Simulation summary

Compound & Space group & Method & Result \\
\hline
triclinic TaSiO4 & P1, no. 1 & r2SCAN meta-GGA & volume of the unit cell (36 atoms) 514.8 Å³ \\
CsNd2CuSe3S & Cmcm & HSE06 hybrid DFT & volume of the unit cell (Z = 4) 912.6 Å³ \\